Simulation summary

| Compound | Symmetry | Functional | Result |
|---|---|---|---|
| Al2Au4Ca3 | C2/m | r2SCAN | ħω_p (intraband, unscreened) 4.01 eV; lowest unscreened intraband plasma energy over electric-field directions 3.20 eV; lowest volume plasmon energy Ep 9.17 eV; −ε′/ε″ (633 nm) 0.56; solar energy absorption of an opaque layer 34 %; VLT (10 nm film) 32 % |
| HgPr | Pm-3m | r2SCAN | ħω_p (intraband, unscreened) 4.70 eV; lowest volume plasmon energy Ep 11.90 eV; −ε′/ε″ (633 nm) 0.20; solar energy absorption of an opaque layer 40 %; VLT (10 nm film) 27 %; interband ε2 averaged over 800–2500 nm 30 |
| Al3Ag4 | P-1 | r2SCAN | ħω_p (intraband, unscreened) 6.70 eV; lowest unscreened intraband plasma energy over electric-field directions 6.10 eV; lowest volume plasmon energy Ep 11.25 eV; −ε′/ε″ (633 nm) 0.85; solar energy absorption of an opaque layer 25 %; VLT (10 nm film) 20 % |
| LaRu2Ga2C | P4/mmm | r2SCAN | ħω_p (intraband, unscreened) 3.80 eV; lowest unscreened intraband plasma energy over electric-field directions 3.68 eV; solar energy absorption of an opaque layer 46 %; VLT (10 nm film) 30 %; interband ε2 averaged over 800–2500 nm 33 |
| InZn2La3 | P4/mmm | r2SCAN | ħω_p (intraband, unscreened) 3.59 eV; lowest unscreened intraband plasma energy over electric-field directions 3.47 eV; lowest volume plasmon energy Ep 11.66 eV; −ε′/ε″ (633 nm) 0.12; solar energy absorption of an opaque layer 39 %; VLT (10 nm film) 20 % |
| InPtRhMg | F-43m | r2SCAN | ħω_p (intraband, unscreened) 5.47 eV; lowest volume plasmon energy Ep 14.89 eV; −ε′/ε″ (633 nm) 0.29; solar energy absorption of an opaque layer 41 %; VLT (10 nm film) 37 %; interband ε2 averaged over 800–2500 nm 23 |
| PdNiSrP2 | I-4m2 | r2SCAN | ħω_p (intraband, unscreened) 4.58 eV; lowest unscreened intraband plasma energy over electric-field directions 4.20 eV; lowest volume plasmon energy Ep 14.73 eV; solar energy absorption of an opaque layer 51 %; VLT (10 nm film) 42 %; energy width ΔE of the hyperbolic window 0.00 eV |
| PdMo2Hf3 | Cmmm | r2SCAN | ħω_p (intraband, unscreened) 5.13 eV; lowest unscreened intraband plasma energy over electric-field directions 4.64 eV; lowest volume plasmon energy Ep 13.19 eV; −ε′/ε″ (633 nm) 0.15; solar energy absorption of an opaque layer 38 %; VLT (10 nm film) 25 % |